Simulation summary

| compound | space group | theory | result |
|---|---|---|---|
| NbW₃Se₇Te | P3m1 | rVV10 | volume of the unit cell 268.0 Å³; number of atoms in the cell 12 |
| SrRu₂GeAs | I4mm | DFT-PBEsol | volume of the unit cell (Z = 2) 186.5 Å³ |
| LaYCF | P-3m1 | DFT-r2SCAN | volume of the unit cell (Z = 2) 155.8 Å³; volume per atom 19.47 Å³ |
| Cs₂MnCl₆ | Fm-3m | r²SCAN+U+rVV10 | volume of the unit cell 1031 Å³; number of formula units Z 4; volume per atom 28.63 Å³ |
| CuAsS2 | Pnma | r²SCAN+rVV10 | volume of the unit cell 302.7 Å³; number of formula units Z 4 |
| Rb₂PdF₃Cl | Amm2 | DFT-HSE06 | volume of the unit cell 329.5 Å³; number of formula units Z 2; volume per atom 23.54 Å³ |
| MoAl₂ | I4/mmm | HISS | volume of the unit cell 90.41 Å³; number of formula units Z 2; volume per atom 15.07 Å³ |
| C₁₀H₁₆N₄O₄ | P2₁/c | optPBE-vdW | volume of the unit cell 643.6 Å³; number of formula units Z 2 |